DFT results

Sr2Ti3O8 (space group #65) was studied in hybrid DFT (HSE06) (remark: without LO-TO splitting), where its highest optical phonon frequency at Γ equals 779 cm⁻¹. Within DFT (PBEsol), NaAgCaPbCl6 (space group R3) is found to have a heat of formation of -1.54 eV per atom. Within r²SCAN+rVV10, CaPb4Se5 (space group #139) is found to have a crystal density of 7.38 g/cm^3, a signed distance to the hull of all other phases (positive above) of 9 meV/atom and a cohesive energy per atom of 3.81 eV per atom. a ZrSeS/HfSe2 van der Waals heterostructure was studied in HSE06 with r²SCAN's spin-orbit shift, where its calculated band gap of HfSe2 equals 1.132 eV and its calculated band gap of ZrSeS equals 1.376 eV. Within DFT (r2SCAN), FeNiAl2 (space group #123) is found to have an average DOS within approximately ±0.2 eV of the Fermi level of 0.470 states/eV per atom and a Fermi velocity averaged over the Fermi surface of 3.456 10⁵ m/s. YAl2Ge2 (space group #164) was studied in DFT (r2SCAN), where its shear modulus G equals 40 GPa and its Young's modulus equals 102 GPa. CsLiS (space group #187) was studied in DFT (r2SCAN), where its heat of formation equals -1.33 eV per atom. Within r²SCAN+rVV10, Cs4Dy3HoSe8 (space group #166) is found to have an electron effective mass of 0.46 m0.